HSE06 + SOC run on BaAg₂SiTe₂Se₂ (space group C2, monoclinic) finished: intrinsic electrical conductivity in the most conductive direction divided by the relaxation time at 600 K = 0.00039 ×10¹⁸ per Ω m s, intrinsic electrical conductivity in the most conductive direction divided by the relaxation time at 900 K = 0.015 ×10¹⁸ per Ω m s, undoped σ/τ along the second-best conducting axis at 600 K = 0.00028 ×10¹⁸ per Ω m s, undoped σ/τ along the second-best conducting axis at 900 K = 0.010 ×10¹⁸ per Ω m s, undoped electrical conductivity over relaxation time along the third principal axis at 600 K = 0.00026 ×10¹⁸ per Ω m s, undoped electrical conductivity over relaxation time along the third principal axis at 900 K = 0.0093 ×10¹⁸ per Ω m s
r2SCAN + SOC run on Cu₂MgSe₂ (space group R3̄m, rhombohedral) (remark: The undoped crystal's own electrons and holes change the coefficient by 10 μV/K or more up to 10¹⁸ per cm³ at 600 K and up to 10¹⁹ at 900 K, and the second set's often at heavier doping and lower temperature too. Those values, of which some even have their sign reversed, hang on the gap, and on giving electrons and holes the same relaxation time. r2SCAN usually makes a gap too narrow. HSE06 gives these bands a gap of 1.27 eV) finished: ratio of a-axis electrical conductivity to relaxation time at 600 K without doping = 0.0083 ×10¹⁸ per Ω m s, ratio of a-axis electrical conductivity to relaxation time at 900 K without doping = 0.15 ×10¹⁸ per Ω m s, intrinsic c-axis conductivity normalised by the relaxation time τ at 600 K = 0.0073 ×10¹⁸ per Ω m s, intrinsic c-axis conductivity normalised by the relaxation time τ at 900 K = 0.13 ×10¹⁸ per Ω m s
r2SCAN + SOC run on TiSe₃ (space group P2₁/m, monoclinic) (remark: The undoped crystal's own electrons and holes change the coefficient by 10 μV/K or more up to 10¹⁹ per cm³ at 300 K, up to 10²⁰ at 600 K and up to 10²⁰ at 900 K, and the second set's often at heavier doping and lower temperature too. Those values, of which some even have their sign reversed, hang on the gap, and on giving electrons and holes the same relaxation time. r2SCAN usually makes a gap too narrow. HSE06 gives these bands a gap of 0.46 eV) finished: intrinsic electrical conductivity in the most conductive direction divided by the relaxation time at 300 K = 0.70 ×10¹⁸ per Ω m s, intrinsic electrical conductivity in the most conductive direction divided by the relaxation time at 600 K = 6.8 ×10¹⁸ per Ω m s, intrinsic electrical conductivity in the most conductive direction divided by the relaxation time at 900 K = 18 ×10¹⁸ per Ω m s, undoped σ/τ along the second-best conducting axis at 300 K = 0.23 ×10¹⁸ per Ω m s, undoped σ/τ along the second-best conducting axis at 600 K = 2.5 ×10¹⁸ per Ω m s, undoped σ/τ along the second-best conducting axis at 900 K = 7.4 ×10¹⁸ per Ω m s
HSE06 + SOC run on ZnSnAs2 (space group P-4m2) finished: intrinsic σ/τ at 300 K = 0.00015 ×10¹⁸ per Ω m s, intrinsic σ/τ at 600 K = 0.033 ×10¹⁸ per Ω m s, intrinsic σ/τ at 900 K = 0.29 ×10¹⁸ per Ω m s
r2SCAN + SOC run on BaPt (space group P63/mmc) (remark: The undoped crystal's own electrons and holes change the coefficient by 10 μV/K or more up to 10²¹ per cm³ at 300 K, up to 10²¹ at 600 K and up to 10²¹ at 900 K, and the second set's often at heavier doping and lower temperature too. Those values, of which some even have their sign reversed, hang on the overlap, and on giving electrons and holes the same relaxation time. HSE06 gives these bands no gap) finished: ratio of a-axis electrical conductivity to relaxation time at 300 K without doping = 83 ×10¹⁸ per Ω m s, ratio of a-axis electrical conductivity to relaxation time at 600 K without doping = 83 ×10¹⁸ per Ω m s, ratio of a-axis electrical conductivity to relaxation time at 900 K without doping = 85 ×10¹⁸ per Ω m s, intrinsic c-axis conductivity normalised by the relaxation time τ at 300 K = 110 ×10¹⁸ per Ω m s, intrinsic c-axis conductivity normalised by the relaxation time τ at 600 K = 130 ×10¹⁸ per Ω m s, intrinsic c-axis conductivity normalised by the relaxation time τ at 900 K = 160 ×10¹⁸ per Ω m s
r2SCAN + SOC run on RuSbAs (space group Pmn21) (remark: The undoped crystal's own electrons and holes change the coefficient by 10 μV/K or more up to 10¹⁹ per cm³ at 600 K and up to 10²⁰ at 900 K, and the second set's often at heavier doping and lower temperature too. Those values hang on the gap, and on giving electrons and holes the same relaxation time. r2SCAN usually makes a gap too narrow. HSE06 gives these bands a gap of 0.72 eV) finished: intrinsic c-axis conductivity normalised by the relaxation time τ at 300 K = 0.0013 ×10¹⁸ per Ω m s, intrinsic c-axis conductivity normalised by the relaxation time τ at 600 K = 0.19 ×10¹⁸ per Ω m s, intrinsic c-axis conductivity normalised by the relaxation time τ at 900 K = 1.4 ×10¹⁸ per Ω m s
r2SCAN + SOC run on ordered ZnTe₀.₈S₀.₂ (space group Imm2, orthorhombic) finished: intrinsic σ/τ at 900 K = 0.00078 ×10¹⁸ per Ω m s
HSE06 + SOC run on anti-Ruddlesden–Popper Ca₄As₂O finished: ratio of a-axis electrical conductivity to relaxation time at 900 K without doping = 5.1e-05 ×10¹⁸ per Ω m s, intrinsic c-axis conductivity normalised by the relaxation time τ at 900 K = 2.1e-05 ×10¹⁸ per Ω m s
r2SCAN + SOC run on PtOF₂ (space group Pca2₁, orthorhombic) (remark: The undoped crystal's own electrons and holes change the coefficient by 10 μV/K or more up to 10¹⁸ per cm³ at 600 K and up to 10²⁰ at 900 K, and the second set's often at heavier doping and lower temperature too. Those values, of which some even have their sign reversed, hang on the gap, and on giving electrons and holes the same relaxation time. r2SCAN usually makes a gap too narrow. HSE06 gives these bands a gap of 2.24 eV; The holes are so heavy that they may hop rather than move in bands, which the calculation assumes) finished: ratio of a-axis electrical conductivity to relaxation time at 600 K without doping = 0.0032 ×10¹⁸ per Ω m s, ratio of a-axis electrical conductivity to relaxation time at 900 K without doping = 0.083 ×10¹⁸ per Ω m s, undoped electrical conductivity over relaxation time along the b axis at 600 K = 0.00067 ×10¹⁸ per Ω m s, undoped electrical conductivity over relaxation time along the b axis at 900 K = 0.013 ×10¹⁸ per Ω m s, intrinsic c-axis conductivity normalised by the relaxation time τ at 600 K = 0.0032 ×10¹⁸ per Ω m s, intrinsic c-axis conductivity normalised by the relaxation time τ at 900 K = 0.083 ×10¹⁸ per Ω m s
HSE06 + SOC run on Cu₂CdGeSe₂S₂ (space group C2, monoclinic) finished: intrinsic σ/τ at 600 K = 4e-05 ×10¹⁸ per Ω m s, intrinsic σ/τ at 900 K = 0.0037 ×10¹⁸ per Ω m s
r2SCAN + SOC run on SrAg₆F₈ (space group R3̄, rhombohedral) (remark: The undoped crystal's own electrons and holes change the coefficient by 10 μV/K or more up to 10¹⁸ per cm³ at 600 K and up to 10¹⁹ at 900 K, and the second set's often at heavier doping and lower temperature too. Those values, of which some even have their sign reversed, hang on the gap, and on giving electrons and holes the same relaxation time. r2SCAN usually makes a gap too narrow. HSE06 gives these bands a gap of 2.39 eV; The holes are so heavy that they may hop rather than move in bands, which the calculation assumes) finished: ratio of a-axis electrical conductivity to relaxation time at 900 K without doping = 0.022 ×10¹⁸ per Ω m s, intrinsic c-axis conductivity normalised by the relaxation time τ at 900 K = 0.021 ×10¹⁸ per Ω m s
r2SCAN + SOC run on Ba₂ZrTiS₆ (space group R3̄m, rhombohedral) (remark: The undoped crystal's own electrons and holes change the coefficient by 10 μV/K or more up to 10¹⁸ per cm³ at 300 K, up to 10¹⁹ at 600 K and up to 10²⁰ at 900 K, and the second set's often at heavier doping and lower temperature too. Those values, of which some even have their sign reversed, hang on the gap, and on giving electrons and holes the same relaxation time. r2SCAN usually makes a gap too narrow. HSE06 gives these bands a gap of 0.64 eV) finished: intrinsic σ/τ at 300 K = 0.040 ×10¹⁸ per Ω m s, intrinsic σ/τ at 600 K = 0.54 ×10¹⁸ per Ω m s, intrinsic σ/τ at 900 K = 1.7 ×10¹⁸ per Ω m s
HSE06 + SOC run on AuTe₂I (space group Pmma, orthorhombic) finished: intrinsic σ/τ at 300 K = 17 ×10¹⁸ per Ω m s, intrinsic σ/τ at 600 K = 19 ×10¹⁸ per Ω m s, intrinsic σ/τ at 900 K = 23 ×10¹⁸ per Ω m s
HSE06 + SOC run on 1T-PtSe2 (space group P-3m1) finished: ratio of a-axis electrical conductivity to relaxation time at 300 K without doping = 1.5 ×10¹⁸ per Ω m s, ratio of a-axis electrical conductivity to relaxation time at 600 K without doping = 4.5 ×10¹⁸ per Ω m s, ratio of a-axis electrical conductivity to relaxation time at 900 K without doping = 9.6 ×10¹⁸ per Ω m s, intrinsic c-axis conductivity normalised by the relaxation time τ at 300 K = 2.3 ×10¹⁸ per Ω m s, intrinsic c-axis conductivity normalised by the relaxation time τ at 600 K = 6.3 ×10¹⁸ per Ω m s, intrinsic c-axis conductivity normalised by the relaxation time τ at 900 K = 13 ×10¹⁸ per Ω m s
HSE06 + SOC run on Ag₂InGaTe₄ (space group I4̄2m, tetragonal) finished: ratio of a-axis electrical conductivity to relaxation time at 300 K without doping = 0.00014 ×10¹⁸ per Ω m s, ratio of a-axis electrical conductivity to relaxation time at 600 K without doping = 0.030 ×10¹⁸ per Ω m s, ratio of a-axis electrical conductivity to relaxation time at 900 K without doping = 0.25 ×10¹⁸ per Ω m s, intrinsic c-axis conductivity normalised by the relaxation time τ at 300 K = 0.00011 ×10¹⁸ per Ω m s, intrinsic c-axis conductivity normalised by the relaxation time τ at 600 K = 0.024 ×10¹⁸ per Ω m s, intrinsic c-axis conductivity normalised by the relaxation time τ at 900 K = 0.20 ×10¹⁸ per Ω m s
r2SCAN + SOC run on ordered Mg₀.₈Hg₀.₂S (space group R3m, rhombohedral) finished: intrinsic σ/τ at 900 K = 0.00015 ×10¹⁸ per Ω m s
HSE06 + SOC run on orthorhombic SiP2 (space group Pbam) finished: ratio of a-axis electrical conductivity to relaxation time at 900 K without doping = 5.9e-05 ×10¹⁸ per Ω m s, undoped electrical conductivity over relaxation time along the b axis at 900 K = 4.7e-05 ×10¹⁸ per Ω m s, intrinsic c-axis conductivity normalised by the relaxation time τ at 900 K = 0.00028 ×10¹⁸ per Ω m s
HSE06 + SOC run on Sc₃TlC (space group Pm3̄m, cubic) finished: intrinsic σ/τ at 300 K = 5.6 ×10¹⁸ per Ω m s, intrinsic σ/τ at 600 K = 8.5 ×10¹⁸ per Ω m s, intrinsic σ/τ at 900 K = 13 ×10¹⁸ per Ω m s
r2SCAN + SOC run on MgHgSe2 (space group Cm) (remark: The undoped crystal's own electrons and holes change the coefficient by 10 μV/K or more up to 10¹⁸ per cm³ at 900 K, and the second set's often at heavier doping and lower temperature too. Those values hang on the gap, and on giving electrons and holes the same relaxation time. r2SCAN usually makes a gap too narrow. HSE06 gives these bands a gap of 1.43 eV) finished: intrinsic electrical conductivity in the most conductive direction divided by the relaxation time at 600 K = 0.00030 ×10¹⁸ per Ω m s, intrinsic electrical conductivity in the most conductive direction divided by the relaxation time at 900 K = 0.015 ×10¹⁸ per Ω m s, undoped σ/τ along the second-best conducting axis at 600 K = 0.00022 ×10¹⁸ per Ω m s, undoped σ/τ along the second-best conducting axis at 900 K = 0.011 ×10¹⁸ per Ω m s, undoped electrical conductivity over relaxation time along the third principal axis at 600 K = 0.00021 ×10¹⁸ per Ω m s, undoped electrical conductivity over relaxation time along the third principal axis at 900 K = 0.010 ×10¹⁸ per Ω m s
r2SCAN + SOC run on CaIn₂As₂ (space group R3̄m, rhombohedral) (remark: The undoped crystal's own electrons and holes change the coefficient by 10 μV/K or more up to 10¹⁸ per cm³ at 600 K and up to 10¹⁹ at 900 K, and the second set's often at heavier doping and lower temperature too. Those values hang on the gap, and on giving electrons and holes the same relaxation time. r2SCAN usually makes a gap too narrow. HSE06 gives these bands a gap of 0.44 eV) finished: ratio of a-axis electrical conductivity to relaxation time at 300 K without doping = 0.0012 ×10¹⁸ per Ω m s, ratio of a-axis electrical conductivity to relaxation time at 600 K without doping = 0.064 ×10¹⁸ per Ω m s, ratio of a-axis electrical conductivity to relaxation time at 900 K without doping = 0.35 ×10¹⁸ per Ω m s, intrinsic c-axis conductivity normalised by the relaxation time τ at 900 K = 1.2 ×10¹⁸ per Ω m s
r2SCAN + SOC run on Li2BaSi (space group Pmmn) (remark: The undoped crystal's own electrons and holes change the coefficient by 10 μV/K or more up to 10²⁰ per cm³ at 300 K, up to 10²⁰ at 600 K and up to 10²⁰ at 900 K, and the second set's often at heavier doping and lower temperature too. Those values hang on the overlap, and on giving electrons and holes the same relaxation time. r2SCAN can close a real gap. HSE06 gives these bands no gap) finished: intrinsic c-axis conductivity normalised by the relaxation time τ at 300 K = 11 ×10¹⁸ per Ω m s, intrinsic c-axis conductivity normalised by the relaxation time τ at 600 K = 12 ×10¹⁸ per Ω m s, intrinsic c-axis conductivity normalised by the relaxation time τ at 900 K = 14 ×10¹⁸ per Ω m s
r2SCAN + SOC run on 3R-MoSeS (space group R3m, rhombohedral) (remark: The undoped crystal's own electrons and holes change the coefficient by 10 μV/K or more up to 10¹⁸ per cm³ at 900 K, and the second set's often at heavier doping and lower temperature too. Those values hang on the gap, and on giving electrons and holes the same relaxation time. r2SCAN usually makes a gap too narrow. HSE06 gives these bands a gap of 1.34 eV) finished: ratio of a-axis electrical conductivity to relaxation time at 600 K without doping = 0.0010 ×10¹⁸ per Ω m s, ratio of a-axis electrical conductivity to relaxation time at 900 K without doping = 0.041 ×10¹⁸ per Ω m s, intrinsic c-axis conductivity normalised by the relaxation time τ at 600 K = 0.00082 ×10¹⁸ per Ω m s, intrinsic c-axis conductivity normalised by the relaxation time τ at 900 K = 0.032 ×10¹⁸ per Ω m s
r2SCAN + SOC run on Sr₃TeS₂ (space group P3̄m1, trigonal) finished: ratio of a-axis electrical conductivity to relaxation time at 900 K without doping = 0.00024 ×10¹⁸ per Ω m s, intrinsic c-axis conductivity normalised by the relaxation time τ at 900 K = 0.00015 ×10¹⁸ per Ω m s
r2SCAN + SOC run on In₂AlAs₃ (space group I4̄m2, tetragonal) (remark: The undoped crystal's own electrons and holes change the coefficient by 10 μV/K or more up to 10¹⁸ per cm³ at 900 K, and the second set's often at heavier doping and lower temperature too. Those values hang on the gap, and on giving electrons and holes the same relaxation time. r2SCAN usually makes a gap too narrow. HSE06 gives these bands a gap of 1.03 eV) finished: intrinsic σ/τ at 600 K = 0.0017 ×10¹⁸ per Ω m s, intrinsic σ/τ at 900 K = 0.038 ×10¹⁸ per Ω m s